DFT results

According to r2SCAN, AlAs<sub>8</sub>Ga<sub>4</sub>In<sub>2</sub>Sc (Pm, #6) has a unit cell volume (Z = 1) of 399.0 Å³. According to r2SCAN+rVV10, tetragonal Ge<sub>2</sub>O<sub>7</sub>Tb<sub>2</sub> has a volume of the conventional unit cell (44 atoms) of 576.4 Å³. According to LDA, Zr2Ta2Pt (I4/mmm) has a conventional cell volume (10 atoms) of 181.5 Å³. According to PBEsol, Ge<sub>2</sub>W (P6<sub>2</sub>22, #180) has a cell volume (9 atoms) of 134.6 Å³.